First-principles data

Within r2SCAN+rVV10, aluminum monotelluride (AlTe) (Fmm2) (remark: elastically unstable) is found to have an elastic constant (C44) of -4.6 GPa, an elastic constant (C55) of 28.5 GPa and an elastic constant (C66) of 13.0 GPa.

Within DFT (r2SCAN), Ho(SeO3)Cl (Pnma) is found to have an elastic constant (C11) of 39.0 GPa, an elastic constant (C12) of 12.8 GPa, an elastic constant (C13) of 39.9 GPa, an elastic constant (C22) of 176 GPa, an elastic constant (C23) of 27.9 GPa and an elastic constant (C33) of 121 GPa.